Simulation summary

With r2SCAN, we obtain for BaLaCuO<sub>4</sub> [I4mm] a Pugh's ratio B/G of 1.98, a longitudinal sound velocity v<sub>L</sub> of 5.54 km/s, a shear-wave speed c<sub>s</sub> of 3.05 km/s, a mean acoustic wave velocity of 3.40 km/s, a Debye temperature of 419 K and a minimum lattice thermal conductivity κ<sub>min</sub> of 1.1 W/(m K).
Calculations on SrSnO<sub>2</sub>Br<sub>2</sub> [P4mm] with r2SCAN+rVV10 yield an atomic volume of 21 Å³ per atom.
Calculations on Hf<sub>2</sub>Co<sub>2</sub>Al [Cmmm] with r2SCAN yield a hafnium 5d density of states at the Fermi energy per eV per hafnium atom of 0.53, a cobalt 3d density of states at the Fermi energy per eV per cobalt atom of 0.39 and an aluminum 3p density of states at the Fermi energy per eV per aluminum atom of 0.28.
Calculations on ordered CuInSe<sub>1.5</sub>S<sub>0.5</sub> [C2] with r2SCAN yield a shear elastic modulus of 24.4 GPa, an E of 65.0 GPa, a Poisson's ratio ν of 0.33, a calculated density of 5.49 g cm⁻³, a B of 64.1 GPa and an A<sub>U</sub> of 0.98.